Calculated properties

When Ca2 Cu1 Fe1 O3 Se1 (space group P4/nmm) is calculated with DFT-r2SCAN, the calculated Eg^dir is 0.79 eV. When Lu2PoS2 (space group Immm) is calculated with r2SCAN+rVV10, the calculated Eg^dir is 1.99 eV and the calculated band gap including spin-orbit coupling is 1.26 eV. When Cl2 Hf1 O6 P2 (space group P-3m1) is calculated with DFT-HSE06, the calculated Eg^dir is 6.41 eV, the calculated band gap including spin-orbit coupling is 6.22 eV and the calculated smallest direct gap including spin–orbit coupling (SOC) is 6.34 eV. We ran DFT-HSE06 on Zn2SnGeAs4 (space group I-4) and found that its calculated Eg^dir is 0.88 eV, its calculated band gap including spin-orbit coupling is 0.76 eV and its calculated smallest direct gap including spin–orbit coupling (SOC) is 0.76 eV. When K2 O4 Tl1 V1 (space group Pmmn) is calculated with DFT-HSE06, the calculated Eg^dir is 4.65 eV, the calculated band gap including spin-orbit coupling is 4.25 eV and the calculated smallest direct gap including spin–orbit coupling (SOC) is 4.52 eV. We ran DFT-HSE06 on O4 Pu1 Zn1 (space group Pnc2) and found that its calculated Eg^dir is 2.29 eV. We ran r2SCAN+rVV10 on Ag1 Br8 Cs1 Ga2 (space group P-3) and found that its calculated Eg^dir is 2.98 eV. We ran DFT-HSE06 on C12H11IN2S (space group Cc) and found that its calculated Eg^dir is 3.88 eV, its calculated band gap including spin-orbit coupling is 3.67 eV and its calculated smallest direct gap including spin–orbit coupling (SOC) is 3.67 eV. When Ac1 Ni1 O6 Ru1 (space group P312) is calculated with DFT-HSE06, the calculated Eg^dir is 2.25 eV. When Ca1 O24 P6 Ti4 (space group R-3) is calculated with DFT-HSE06, the calculated Eg^dir is 4.64 eV. When Ba2 S4 Sn1 (space group Ama2) is calculated with DFT-HSE06, the calculated Eg^dir is 3.56 eV, the calculated band gap including spin-orbit coupling is 3.53 eV and the calculated smallest direct gap including spin–orbit coupling (SOC) is 3.53 eV. When Ca2 Li3 Nb1 O6 (space group C2/m) is calculated with DFT-HSE06, the calculated Eg^dir is 5.59 eV and the calculated band gap including spin-orbit coupling is 5.41 eV.